We ran DFT (r2SCAN) on Rb2PtH6 (space group Fm-3m) and found that its cell volume V is 613.5 Å³ and its number of formula units Z is 4.
When AlMgY (space group P-62m) is calculated with OFR2, the unit cell volume is 205.7 Å³ and the number of atoms in the cell is 9.
We ran hybrid DFT (HSE06) on Ca6Te2Se3 (space group C2/m) and found that its conventional cell volume (22 atoms) is 670.1 Å³.
When Ta2As3 (space group Pnma) is calculated with DFT-PBEsol, the cell volume V is 351.2 Å³ and the number of formula units Z is 4.
When MnRu2Zn (space group P4/mmm) is calculated with DFT (r2SCAN), the cell volume (4 atoms) is 53.12 Å³.
When strontium lithium aluminum nitride (space group P-1) is calculated with r²SCANh, the volume of the unit cell is 410.8 Å³ and the number of atoms in the cell is 36.
We ran DFT (r2SCAN) on CsGaOBr2 (space group Pnma) and found that its cell volume is 686.0 Å³ and its number of formula units Z is 4.
We ran DFT (r2SCAN) on RhVMg (space group P4/nmm) and found that its cell volume is 92.46 Å³ and its number of formula units Z is 2.
When Mo2Pd (space group P-1) is calculated with DFT (r2SCAN), the volume of the conventional unit cell (42 atoms) is 646.0 Å³.
When Zn5SeTe4 (space group R3m) is calculated with DFT-PBEsol, the conventional cell volume (hexagonal axes) is 804.8 Å³ and the number of atoms in the cell is 30.
We ran DFT-PBE on RuThP (space group P63/mmc) and found that its unit cell volume is 118.3 Å³ and its number of atoms in the cell is 6.
We ran HISS on Ag3CuAu4Sc4 (space group I4mm) and found that its volume of the conventional unit cell (24 atoms) is 433.7 Å³.
We ran r²SCAN+rVV10 on InZr2Sc (space group I4/mmm) and found that its unit cell volume (8 atoms) is 178.2 Å³.
We ran DFT-PBE on Sn2GeSi3N8 (space group Pm) and found that its volume of the conventional unit cell is 180.6 Å³ and its number of formula units Z is 1.
When Ga2Mg2PN5 (space group Pc) is calculated with r²SCAN+rVV10, the unit-cell volume is 882.4 Å³ and the number of atoms in the cell is 80.
When Zn2ScPd3 (space group P4/mmm) is calculated with BEEF-vdW, the unit cell volume is 96.26 Å³ and the number of atoms in the cell is 6.
We ran DFT-PBEsol on Ni3Nb (space group P63/mmc) and found that its unit cell volume (8 atoms) is 95.06 Å³ and its volume per atom is 11.88 Å³.
We ran DFT (r2SCAN) on Y2Pt4Ga3Si (space group P-4m2) and found that its unit cell volume (Z = 1) is 179.7 Å³.
When HgHBr (space group P1) is calculated with DFT (r2SCAN), the unit cell volume (Z = 2) is 168.6 Å³.
We ran r²SCAN+U on SrFe3(PO4)3 (space group Imma) and found that its unit-cell volume (Z = 4) is 924.2 Å³ and its volume per atom is 12.16 Å³.
We ran CHGNet 0.3.0 (machine-learned potential) on zinc-blende gallium bismide and found that its unit-cell volume (Z = 4) is 265.6 Å³ and its volume per atom is 33.20 Å³.
When MgSnCdO3 (space group Pmm2) is calculated with MACE-MPA-0 (machine-learned potential), the unit cell volume (12 atoms) is 212.5 Å³.
When BaGeF4 (space group Amm2) is calculated with PBEsol+D3, the unit cell volume (Z = 2) is 210.5 Å³ and the volume per atom is 17.54 Å³.
When WNiAs2 (space group P63/mmc) is calculated with hybrid DFT (HSE06), the unit cell volume is 119.7 Å³ and the number of formula units Z is 2.
When WTi3C2N2 (space group R-3m) is calculated with DFT-PBEsol, the unit cell volume (hexagonal axes, Z = 3) is 232.5 Å³.
We ran DFT (r2SCAN) on MgCs3Br5 (space group I4/mcm) and found that its volume of the unit cell (36 atoms) is 1457 Å³.
We ran MACE-MPA-0 (machine-learned potential) on Th2FeSnN2As2 (space group P-4m2) and found that its unit cell volume is 154.8 Å³ and its number of atoms in the cell is 8.
When Al2RhFe2 (space group Cmmm) is calculated with DFT (r2SCAN), the conventional cell volume (Z = 4) is 255.2 Å³.
When AuCu (space group P213) is calculated with SG4, the unit cell volume is 116.5 Å³ and the number of atoms in the cell is 8.
When V4N3 (space group I4/mmm) is calculated with HISS, the unit-cell volume is 126.4 Å³, the number of formula units Z is 2 and the volume per atom is 9.026 Å³.
When AgCs (space group Pm-3m) is calculated with r²SCAN+rVV10, the conventional cell volume is 81.74 Å³ and the number of formula units Z is 1.
When TaTiVSnS8 (space group P2/m) is calculated with rev-vdW-DF2, the volume of the conventional unit cell is 238.3 Å³ and the number of atoms in the cell is 12.